Calculated properties

crystal, space group, system, functional, remark, result
C12H14F3NO4SSn, "P-1, no. 2", -, r2SCAN+rVV10, -, distance to the convex hull 294 meV per atom; cohesive energy of the solid 4.65 eV per atom; density ρ 2.02 g/cm^3; spin-orbit-corrected formation energy per atom -0.465 eV per atom
Y-Pt-Ag compound YPtAg2, "I4/mmm, no. 139", -, r2SCAN, -, density of states at the Fermi energy including spin-orbit interaction 0.32 per eV per atom
MgCN2, "R-3m, no. 166", V_Mg center, r2SCAN with HSE06 band edges, further charges may be stable, unpaired electron count at charge -1 1; unpaired electron count at charge -2 0.00
ErMnSi (erbium manganese silicide), "Pnma, no. 62", -, r2SCAN, -, erbium 5d density of states at the Fermi energy per eV per erbium atom 0.97; manganese 3d density of states at the Fermi energy per eV per manganese atom 0.88; silicon 3p density of states at the Fermi energy per eV per silicon atom 0.16
Ba-Au compound BaAu2, "P6/mmm, no. 191", -, PBEsol + SOC, -, plasma energy ħω_p 4.2 eV; r.m.s. band velocity at the Fermi level 0.73 ×10⁶ m/s; ω_log 6.1 meV; λ-weighted rms phonon frequency √⟨ω²⟩ 7.7 meV; λ⟨ω²⟩ 18 meV²; phonon energy at 50% of the integrated e-ph coupling strength λ 5.6 meV
Si0.5625Ge0.4375/Ge on Ge(001), -, -, HSE06 + SOC, -, conduction band discontinuity ΔEc (positive if higher in Ge) 0.395 eV; valence band discontinuity ΔEv (positive if higher in Si0.5625Ge0.4375) -0.319 eV; calculated bandgap of Si0.5625Ge0.4375 0.640 eV; calculated bandgap of Ge 0.716 eV
Nb-Rh-Ga compound Nb4Rh5Ga, "Pmmm, no. 47", -, r2SCAN, -, lightness in the CIE L*a*b* color space 82; color coordinate a* 0.00; CIE 1976 b* coordinate 2; metric chroma C*ab 2
BaSiAs2, I-42d, -, HSE06, -, calculated bandgap energy 1.22 eV